Calculated properties

Task: estimate the r²SCAN result for Na3YSi2O7 (space group P6_3).
Answer: cell volume (78 atoms) 1054 Å³

Q: What does SevenNet-l3i5 (machine-learned potential) give for alpha-Ti (space group P6_3/mmc)?
A: The cell volume (2 atoms) is 34.73 Å³ and the volume per atom is 17.37 Å³.

Task: estimate the r²SCAN result for TiO(SO4)·H2O (space group P2_12_12_1).
Answer: cell volume (Z = 4) 433.6 Å³ and volume per atom 10.84 Å³

Task: estimate the PET-OMat-S+D3(BJ) (machine-learned potential) result for Sc2GaN3 (space group Immm).
Answer: cell volume (Z = 2) 129.0 Å³

Q: What does EAM (force field) give for Ti4Mg3 (space group I4/mmm)?
A: The cell volume is 277.3 Å³, the number of atoms in the cell is 14 and the volume per atom is 19.81 Å³.

Task: estimate the PBEsol result for Mn5FeCo4 (space group P4/mmm).
Answer: cell volume (10 atoms) 110.1 Å³

Q: What does AM05 give for Sr3MgAg2 (space group P4/mmm)?
A: The cell volume is 180.8 Å³ and the number of atoms in the cell is 6.

Task: estimate the SevenNet-l3i5 (machine-learned potential) result for LuYAl2O6 (space group P-3m1).
Answer: cell volume (10 atoms) 117.5 Å³ and volume per atom 11.75 Å³